BEEF-vdW gives rhombohedral V3RuTe6 (R-3, rhombohedral) (remark: not the ground state) a unit cell volume (hexagonal axes, 30 atoms) of 733.4 Å³ and a volume per atom of 24.45 Å³.